Computed values

Crystal, Symmetry, System, Method, Result, expt.
Y2ThRu3, P-3m1, -, r²SCAN, formation energy from the elements -0.41 eV per atom, -
matlockite-type PbBrF (001) grown on tetragonal ThOTe (001), -, -, r²SCAN+rVV10, interfacial work of separation 0.420 J/m²; shortest distance across the interface 3.62 Å; interface dipole barrier 0.0952 eV, -
AgLaMgP2, #156, at the lattice parameters of MgLaAuP2, GGA-PBEsol, minimum optical phonon frequency ω_min at the Γ point (imaginary modes negative) 96.20 1/cm, -
C10H16O2, #9, -, r²SCAN+rVV10 shifted to the HSE06 gap, refractive index at 589 nm at 12° to the c axis 1.62; refractive index along the b axis at 589 nm 1.63; refractive index for 589 nm light polarised at an angle of 47° to the a-axis 1.64, -
GeHgSe, #12, electrons as charge carriers, HSE06 with spin–orbit coupling, (S²σ/τ)_max at T = 300 K 4.0 ×10¹⁰ W/(m K² s); (S²σ/τ)_max at T = 600 K 14 ×10¹⁰ W/(m K² s); (S²σ/τ)_max at T = 900 K 29 ×10¹⁰ W/(m K² s), -
Cu3STe3V, #160, 600 K, r²SCAN, κ_ph 3.0 W m⁻¹ K⁻¹; κ_L (isotopically pure) 3.0 W m⁻¹ K⁻¹; lattice thermal conductivity including grain-boundary scattering (100 nm grains) 1.9 W m⁻¹ K⁻¹; phonon thermal diffusivity D_ph 1.8 mm²/s; heat capacity at constant volume (C_v) 1.69 MJ/(m³ K); heat-capacity-weighted anharmonic linewidth-to-frequency ratio in percent 3.6, -
rutile-type Br2Ca, #136, -, r²SCAN+rVV10, energy above the convex hull 12 meV atom⁻¹; E_coh 4.01 eV per atom; mass density 3.35 g cm⁻³, "Br2Ca (Pnnm): cohesive energy 263.8 kcal/mol (298 K), density 3.35 g/cm³ (298 K)"
perovskite BiO3Rh, -, "V_Rh^0 center, at the Rh-rich extreme", r²SCAN, energy of formation 0.58 eV, -
B8BrIr7Pt, #59, (001) face, r²SCAN, specific surface energy 0.05 J/m², -
C54 TiGe2, Fddd, +0.5% biaxial strain in the (010) plane, PET-OMAD-S (machine-learned potential), energy difference ΔE with respect to the unstrained lattice 0.788 meV atom⁻¹; direction-averaged in-plane stress σ_ip (positive for tension) 1.612 GPa, -
monolayer WS2 stacked on monolayer BiClTe, -, -, r²SCAN+rVV10, interlayer adhesion energy 14.0 meV Å⁻²; vertical distance between the layers 3.60 Å; interfacial dipole step ΔV 0.0303 eV, -
BaF4Mg, #36, -, GGA-PBEsol, formation energy from the elements -3.72 eV per atom, -
Rb2Cd2Po2S, C2/m, -, r²SCAN+rVV10, number of 3p electrons per sulfur atom in filled states 5.4; mean energy of the filled sulfur 3p states measured from the valence band edge -1.41 eV, -
In5.333Sc0.667WO12, R-3, random alloy, r²SCAN, enthalpy of mixing 6.0 meV atom⁻¹; solid-solution interaction parameter W 0.193 eV per shared site; mass density 7.28 g cm⁻³; excess volume relative to Vegard's law 0.1 %, -
MoCoRu2, P4/mmm, -, r²SCAN with spin–orbit coupling, m_orb(Co) for M ∥ b 0.058 Bohr magnetons; Co orbital magnetic moment (spin quantization axis along a) 0.060 Bohr magnetons, -
AlMgPt6, #123, -, HSE, volume 14.8 Å^3/atom, -